DFT results

formula; symmetry; case; method; theoretical electronic band gap [eV]
barium magnesium cadmium germanide (Ba2MgCd3Ge4); No. 21; (001) plane strained biaxially by -0.5%; HSE; 0.00